Calculated properties

Q: What does PET-OMat-S (machine-learned potential) give for CsMgAgSe2 (Cmme)?
A: The Debye temperature derived from elastic moduli is 136.9 K.

Task: estimate the DFT (PBEsol) result for CdSbP (No. 5).
Answer: Debye temperature derived from elastic moduli 211.5 K

Task: estimate the DFT (PBEsol) result for LaAlSeS (No. 6).
Answer: Debye temperature derived from elastic moduli 328.2 K

Task: estimate the r2SCAN meta-GGA result for HfNiSi2 (No. 63).
Answer: Debye temperature derived from elastic moduli 428.0 K

Task: estimate the PET-OMat-S (machine-learned potential) result for Mn2CoNi (No. 65).
Answer: Debye temperature derived from elastic moduli 536.0 K

Task: estimate the HSE06 hybrid DFT result for α-CW2 (No. 164).
Answer: Debye temperature derived from elastic moduli 468.5 K
When CW2 (phase not stated) is measured, the Debye temperature is 330 K.

Task: estimate the vdW-DF-cx result for Lu3Te2SeH3 (No. 155).
Answer: Debye temperature derived from elastic moduli 329.2 K

Task: estimate the DFT (PBEsol) result for Hf2TiNbN4 (No. 10).
Answer: Debye temperature derived from elastic moduli 608.2 K

Q: What does r2SCAN meta-GGA give for CdSbSe2Cl (No. 12) (at the lattice parameters of CdSbS2Cl)?
A: The Debye temperature derived from elastic moduli is 221.2 K.

Q: What does DFT (PBEsol) give for CsSc2F7 (No. 65)?
A: The Debye temperature derived from elastic moduli is 437.6 K.

Q: What does DFT (PBEsol) give for SrNiIn (No. 62)?
A: The Debye temperature derived from elastic moduli is 224.3 K.

Task: estimate the DFT (PBEsol) result for ScAgGa (No. 187).
Answer: Debye temperature derived from elastic moduli 345.8 K

Q: What does DFT (PBEsol) give for Li3AgF4 (No. 221)?
A: The Debye temperature derived from elastic moduli is 350.6 K.

Task: estimate the DFT (PBEsol) result for ZrIrRhIn (No. 119).
Answer: Debye temperature derived from elastic moduli 344.2 K

Task: estimate the PET-MAD-S 1.6 (machine-learned potential) result for GaAl2PSb2 (No. 44).
Answer: Debye temperature derived from elastic moduli 312.7 K

Task: estimate the r2SCAN meta-GGA result for Mg2Y (I4/mmm).
Answer: Debye temperature derived from elastic moduli 308.3 K

Task: estimate the DFT (PBEsol) result for MgGeZn2SO3 (No. 25).
Answer: Debye temperature derived from elastic moduli 266.3 K

Q: What does HSE06 hybrid DFT give for Na2YInO4 (No. 10)?
A: The Debye temperature derived from elastic moduli is 475.9 K.

Task: estimate the DFT (PBEsol) result for TaVNbRu (No. 99).
Answer: Debye temperature derived from elastic moduli 364.3 K

Q: What does DFT (PBEsol) give for Cs2Ba2AsSb (No. 99)?
A: The Debye temperature derived from elastic moduli is 100.9 K.

Task: estimate the r2SCAN meta-GGA result for Cu2GeSeS2 (Cc).
Answer: Debye temperature derived from elastic moduli 327.7 K

Q: What does HSE06 hybrid DFT give for Sr2As2O2Te3 (No. 12)?
A: The Debye temperature derived from elastic moduli is 198.8 K.

Q: What does r2SCAN meta-GGA give for Y2AsSe (Pmmn)?
A: The Debye temperature derived from elastic moduli is 348.4 K.

Q: What does r2SCAN meta-GGA give for InAl2Sb3 (No. 119)?
A: The Debye temperature derived from elastic moduli is 259.1 K.